First-principles data

LiYb(CN2)2 in Pbcn was studied in r²SCAN shifted to the HSE06 gap, where its n∞ equals 1.98, its optical dielectric constant equals 3.91, its refractive index at 589 nm equals 2.07, its long-wavelength birefringence equals 0.628, its Δn at 589 nm equals 0.698 and its Abbe coefficient equals 11.
Within r²SCAN shifted to the HSE06 gap, CsBePO4 in No. 62 is found to have a n∞ of 1.61, an optical dielectric constant of 2.60, a refractive index at 589 nm of 1.62, a long-wavelength birefringence of 0.009, a Δn at 589 nm of 0.009 and an Abbe coefficient of 82.
Within r²SCAN+rVV10 shifted to the HSE06 gap, C14H10CoN6O4 in Cc is found to have a n∞ of 1.68, an optical dielectric constant of 2.82, a refractive index at 589 nm of 1.71, a long-wavelength birefringence of 0.124, a Δn at 589 nm of 0.131 and an Abbe coefficient of 34.
Within r²SCAN+rVV10 shifted to the HSE06 gap, CuSe6Cl2 in P-1 is found to have a n∞ of 2.77, an optical dielectric constant of 7.65, a refractive index at 589 nm of 2.75, a long-wavelength birefringence of 0.726, a Δn at 589 nm of 0.972 and an E_onset (direct absorption, α = 1/μm) of 1.44 eV.
Within r²SCAN+rVV10 shifted to the HSE06 gap, K2PbUSe4 in No. 10 is found to have a n∞ of 2.38, an optical dielectric constant of 5.66, a refractive index at 589 nm of 2.55, a long-wavelength birefringence of 0.232, a Δn at 589 nm of 0.327 and an E_onset (direct absorption, α = 1/μm) of 2.47 eV.
Within r²SCAN+U shifted to the HSE06 gap, Li3Cr3TiO8 in No. 166 is found to have a n∞ of 2.05, an optical dielectric constant of 4.19, a refractive index at 589 nm of 2.10, a long-wavelength birefringence of 0.200, a Δn at 589 nm of 0.223 and an Abbe coefficient of 30.
Gd2(CO3)3 in No. 199 was studied in r²SCAN shifted to the HSE06 gap, where its n∞ equals 1.59, its optical dielectric constant equals 2.54, its refractive index at 589 nm equals 1.61, its Abbe coefficient equals 76, its E_onset (direct absorption, α = 1/μm) equals 7.66 eV and its calculated offset of the absorption onset above the band gap equals 0.10 eV.
Within r²SCAN+rVV10 shifted to the HSE06 gap, SbSeCl in No. 62 is found to have a n∞ of 2.89, an optical dielectric constant of 8.36, a refractive index at 589 nm of 3.23, a long-wavelength birefringence of 0.315, a Δn at 589 nm of 0.440 and an E_onset (direct absorption, α = 1/μm) of 2.31 eV.
C34H22N2S6 in No. 2 was studied in r²SCAN+rVV10 shifted to the HSE06 gap, where its n∞ equals 2.37, its optical dielectric constant equals 5.61, its long-wavelength birefringence equals 1.066, its Δn at 589 nm equals 1.705 and its E_onset (direct absorption, α = 1/μm) equals 1.09 eV.
Within r²SCAN shifted to the HSE06 gap, Ba3CdSb2O9 in No. 164 is found to have a n∞ of 2.03, an optical dielectric constant of 4.11, a refractive index at 589 nm of 2.13, a long-wavelength birefringence of 0.017, a Δn at 589 nm of 0.003 and an E_onset (direct absorption, α = 1/μm) of 2.58 eV.
CsMgScI6 in No. 149 was studied in r²SCAN shifted to the HSE06 gap + spin-orbit coupling, where its n∞ equals 1.91, its optical dielectric constant equals 3.65, its refractive index at 589 nm equals 1.99, its long-wavelength birefringence equals 0.034, its Δn at 589 nm equals 0.052 and its Abbe coefficient equals 13.
SrSeS2 in No. 15 was studied in r²SCAN+rVV10 shifted to the HSE06 gap, where its n∞ equals 2.36, its optical dielectric constant equals 5.55, its refractive index at 589 nm equals 2.69, its long-wavelength birefringence equals 0.669, its Δn at 589 nm equals 0.923 and its E_onset (direct absorption, α = 1/μm) equals 1.78 eV.
Within r²SCAN+U shifted to the HSE06 gap, AlVO3 in No. 1 is found to have a n∞ of 1.95, an optical dielectric constant of 3.81, a refractive index at 589 nm of 2.02, a long-wavelength birefringence of 0.121, a Δn at 589 nm of 0.194 and an E_onset (direct absorption, α = 1/μm) of 2.81 eV.
Within r²SCAN shifted to the HSE06 gap, BaCu2H4 in No. 9 is found to have a n∞ of 2.43, an optical dielectric constant of 5.91, a refractive index at 589 nm of 2.67, a long-wavelength birefringence of 0.042, a Δn at 589 nm of 0.034 and an E_onset (direct absorption, α = 1/μm) of 2.79 eV.
C10H10Cl2N2OS in P-1 was studied in r²SCAN+rVV10 shifted to the HSE06 gap, where its n∞ equals 1.84, its optical dielectric constant equals 3.37, its refractive index at 589 nm equals 1.90, its long-wavelength birefringence equals 0.413, its Δn at 589 nm equals 0.500 and its Abbe coefficient equals 15.
RuGe4P4 in P1 was studied in r²SCAN shifted to the HSE06 gap, where its n∞ equals 3.68, its optical dielectric constant equals 13.6, its refractive index at 589 nm equals 4.35, its long-wavelength birefringence equals 0.131, its Δn at 589 nm equals 0.308 and its E_onset (direct absorption, α = 1/μm) equals 2.09 eV.